crystal & space group & functional & nearest neighbours (W–C) [Å] & nearest neighbours (Zr–C) [Å] \\
\hline
WZr4C5 & R-3m & r2SCAN & 2.23 & 2.33 \\